Calculated properties

When LiFeTi$_2$O$_6$ in No. 146 is calculated with PBEsol+DMFT (remark: not the ground state), the largest long-lived d-shell local moment in the paramagnetic state is 4.659 Bohr magnetons and the largest instantaneous d-electron local moment is 4.694 Bohr magnetons.
We ran DFT-r2SCAN on the (011) surface of Cu6AlO8 in Immm and found that its adsorption energy E$_{ads}$ of H at the r2SCAN level is -1.87 eV, its adsorption energy of CH$_3$ calculated with the r²SCAN functional is -0.57 eV and its r2SCAN adsorption energy of H relative to that of CH$_3$ is -1.30 eV.
We ran DFT-r2SCAN on Zn3CoS4 in I-42m and found that its mass per unit volume is 4.12 g/cc, its E$_{compound}$ − E$_{competing}$ phases is 16 meV/atom and its crystal binding energy relative to isolated atoms is 3.47 eV/atom.
We ran r2SCAN+rVV10 on LiMg$_4$Cu$_4$Ge$_4$ in No. 215 and found that its lowest principal plasma energy is 5.91 eV, its median-to-maximum ratio of the plasma frequencies along the three principal axes is 1 and its solar absorptivity of a planar surface is 37 %.
We ran DFT-r2SCAN on RaLuF$_5$ in No. 15 and found that its first-neighbor distance r(Lu–F) is 2.19 Å and its first-neighbor distance r(Ra–F) is 2.73 Å.
We ran SevenNet-0+D3(BJ) (machine-learned potential) on a sheet of ZrOTe in No. 129 (number of layers: 2) and found that its cleavage energy E$_{cl}$ is 0.67 J m⁻².
When In$_2$SnTe in No. 122 is calculated with r2SCAN+rVV10, the lattice thermal conductivity along the most conductive direction at room temperature (BTE, r2SCAN) is 4.12 W/m·K.
We ran DFT-r2SCAN on RbCaGaF$_6$ in No. 74 and found that its average QTAIM charge of Rb is 0.93 e, its average QTAIM charge of Ca is 1.70 e, its average QTAIM charge of Ga is 2.20 e and its average QTAIM charge of F is -0.80 e.